Compound & Space group & Method & γel [mJ/(mol K²)] & expt. \\
\hline
hcp Fe & P63/mmc & PBEsol+DMFT & 4.218 & Fe (α, Im-3m): Sommerfeld coefficient = 4.98 mJ/(mol K²) (low-temperature specific heat) \\